{"compound": "Sr2NiAg", "space_group": "Amm2", "method": "r2SCAN meta-GGA", "energy above the ground-state hull [meV per atom]": 110, "E_coh per atom [eV per atom]": 2.83, "total DOS at the Fermi energy [per eV per atom]": 0.52, "Sommerfeld constant without mass enhancement [mJ/(mol K²)]": 4.88, "mass density [g/cm^3]": 4.97}
{"compound": "compound Cu7In3", "method": "r2SCAN meta-GGA", "ΔV/V on formation from the elements [%]": -9.40, "enthalpy of formation [kJ/mol]": -36.6, "formation energy relative to competing phases [kJ/mol]": -15}
{"compound": "AgPd4P", "space_group": "C2/c", "method": "r2SCAN meta-GGA", "energy above the ground-state hull [meV per atom]": 83, "E_coh per atom [eV per atom]": 4.07, "total DOS at the Fermi energy [per eV per atom]": 0.35, "Sommerfeld constant without mass enhancement [mJ/(mol K²)]": 4.92, "mass density [g/cm^3]": 9.83}
{"compound": "WVCN", "space_group": "R-3m", "method": "PBEsol+DMFT", "Sommerfeld coefficient γ [mJ/(mol K²)]": 6.016}